1. monoclinic V₂O₅ (divanadium pentoxide) [Cc], point defect Va_O, 4a (0.52, 0.16, 0.02): DD-RSH-CAM (remark: further charges may be stable) transition level below conduction band (+2/+1) 2.93 eV
2. orthorhombic Y₂IrSi₃ (yttrium iridium silicide) [Fmmm]: r2SCAN meta-GGA resistivity times mean free path along worst axis 40.1 ×10⁻¹⁶ Ω m²
3. monoclinic BaU₂S₅ (barium uranium sulfide) [P2₁/c]: r²SCAN shifted to the HSE06 gap calculated onset above band gap 0.00 eV, onset of direct absorption at 10 per μm 1.84 eV, direct absorption at 589 nm 12 per μm, efficiency of an ideal solar cell 0.5 μm thick by direct absorption 26.7 %
4. (010)-oriented orthorhombic intermetallic ScZrGa₄ surface [Imm2], 9.8 Å slab: r2SCAN meta-GGA mean distance to the nearest neighbour 2.598 Å, distance between the film's outermost nuclei 9.251 Å, shortest distance between two atoms 2.465 Å
5. cubic Lu₂Ta₂O₇ (lutetium tantalum oxide) [Fd3̄m], negative charge carriers (e⁻): HSE06 with spin–orbit coupling Seebeck coefficient at 600 K (doping 1e+18 per cm³) 26 μV/K, Seebeck coefficient at 600 K (doping 1e+19 per cm³) 22 μV/K, Seebeck coefficient at 600 K (doping 1e+20 per cm³) -14 μV/K, Seebeck coefficient at 600 K (doping 1e+21 per cm³) -102 μV/K
6. orthorhombic Ca₅V₃O₁₂ (calcium vanadium oxide) [Pnma]: r²SCAN+U mean Bader charge (Ca) 1.63 e, mean Bader charge (V) 2.18 e, mean Bader charge (O) -1.22 e
7. EuPd2P2 [I4/mmm], (001) surface, ending in half a plane of P over 2 Pd: r2SCAN meta-GGA work function 4.74 eV
8. tetragonal intermetallic Y₅CoRh₄ [P4/mmm]: r2SCAN meta-GGA reflectance (450 nm) 38 %, reflectance (550 nm) 43 %, reflectance (633 nm) 53 %, reflectance (650 nm) 54 %
9. PdGaO2 [R-3m], (11-20) surface, 13.2 Å film: N12 density of states within about 0.2 eV of the Fermi level 0.172 states/eV per atom
10. MgInSn3 [Ama2]: r2SCAN meta-GGA colour CIELAB (L*) 85, colour CIELAB (a*) 0.00, colour CIELAB (b*) 0.00, colour CIELAB (C*) 0.00
11. cubic CsNa₂As (cesium sodium arsenide) [Fm3̄m]: SOGGA mean electron effective mass 0.07 m_e
12. rhombohedral Tl₃AsS₃ [R3m]: r²SCAN+rVV10 mean electron effective mass 0.43 m_e
13. Mo2Ga4Al3 [C2/m]: r2SCAN meta-GGA elastic constant (C44) 61.3 GPa, elastic constant (C55) 67.1 GPa, elastic constant (C66) 85.4 GPa, elastic constant (C15) -5.6 GPa, elastic constant (C25) 4.5 GPa, elastic constant (C35) 11.2 GPa
14. monoclinic Rb₂NaCe₃S₆ (rubidium sodium cerium sulfide) [C2/m]: DFT (PBEsol) highest zone-centre vibration of the computed cell 246.3 cm⁻¹, largest spin moment on one atom 0.895 μB, energy of mixing from RbCeS2 and NaCeS2 in the R-3m structure 24.50 meV/atom
15. monoclinic Ca₃Sc₂HfAs₆ (calcium scandium hafnium arsenide) [C2/m]: r2SCAN meta-GGA interband ε2 (3 eV) 5.2, interband ε2 (5 eV) 9.6
16. orthorhombic Ca₅Ga₂As₆ (calcium gallium arsenide) [Pbam]: r²SCAN with HSE06 band edges p type limit above valence band -0.77 eV, n type limit below conduction band -0.34 eV
17. monoclinic In₂Ag₂SeS₃ [C2], 300 K: r²SCAN+rVV10 lattice thermal conductivity 0.52 W/(m K), isotopically pure lattice thermal conductivity 0.52 W/(m K), lattice thermal conductivity in 100 nm grains 0.47 W/(m K), lattice thermal diffusivity 0.34 mm²/s, isochoric heat capacity 1.55 MJ/(m³ K), heat capacity weighted anharmonic linewidth percent of frequency 4.8
18. rhombohedral TlNdSe₂ (thallium neodymium selenide) [R3̄m]: HSE06 hybrid DFT (remark: 4f levels left out) calculated band gap 1.65 eV
19. orthorhombic PtF₄ (platinum(IV) fluoride) [Fdd2], point defect Hᵢ: r²SCAN with HSE06 band edges zero phonon line (electron capture at charge +1) 1.74 eV, relaxation energy (electron capture at charge +1) 0.51 eV, emission peak if radiative (electron capture at charge +1) 1.23 eV, emission width at 300 K (electron capture at charge +1) 0.42 eV
20. monoclinic Sb₃Se₄ [C2/m], 2D sheet, 1 monolayer: BEEF-vdW cleavage energy 0.19 J/m2
21. (010)-oriented orthorhombic Ag₂TeS₃ surface [Cmc2₁], terminated by S over Te and Ag₂S₂, from the bulk band edges: r²SCAN+rVV10 surface electron affinity 3.80 eV
22. trigonal ScY₂Li₃S₃Te₃ [P31m]: r2SCAN meta-GGA (remark: doubtful) mean electron effective mass 1.29 m_e
23. hexagonal Li2O2 [P63/mmc], (10-12) surface, ending in O over Li, from the bulk band edges: r2SCAN meta-GGA surface ionization energy 5.36 eV
24. orthorhombic CuMnNpS₄ (copper manganese neptunium sulfide) [Imma]: HSE06 hybrid DFT calculated band gap 0.00 eV
25. tetragonal intermetallic Mo₂Co [I4/mcm], -1.5% uniaxial deformation along [110]: SevenNet-0 (machine-learned potential) volume 14.2 Å³/atom
26. trigonal MgGeTeO₆ [P3̄1c], point defect F_O, equilibrated with the crystal's decomposition phases: r²SCAN with HSE06 band edges formation energy with Fermi level in mid gap 0.98 eV
27. zinc-blende indium mononitride: r²SCAN, quasi-harmonic to first order mean linear thermal expansion at 300 K by r2SCAN 3.8 10⁻⁶/K, mean linear thermal expansion from 300 to 1000 K by r2SCAN 5.14 10⁻⁶/K, mean Grüneisen parameter at 300 K by r2SCAN 0.76, thermal pressure coefficient at 300 K by r2SCAN 1.58 MPa/K; vs observed: InN (wurtzite, P63mc): linear thermal expansion coefficient = 3.8 10⁻⁶/K (298 K)
28. NdRh2Ge2 [I4/mmm], (100) surface, 6.2 Å film: DFT (PBEsol) (remark: doubtful) density of states within about 0.2 eV of the Fermi level 1.851 states/eV per atom, spin polarisation near the Fermi level 77.15 %
29. sulvanite-type copper tantalum telluride: r²SCAN+rVV10 field gradient's asymmetry (Te) 0.00
30. triclinic Tm₄Te₄O₂₆S₄ [P1̄]: r2SCAN meta-GGA elastic constant (C45) -1.0 GPa, elastic constant (C46) -0.5 GPa, elastic constant (C56) 0.0 GPa
31. orthorhombic Rb₃CoO₂ (rubidium cobalt oxide) [Pnma]: r2SCAN meta-GGA (remark: without LO-TO splitting) highest zone-center phonon frequency 720 cm-1
32. orthorhombic LiHS (lithium bisulfide) [Ama2], same cell size and shape as LiHSe: optPBE-vdW lowest optical phonon at the zone centre (negative if imaginary) 123.4 cm⁻¹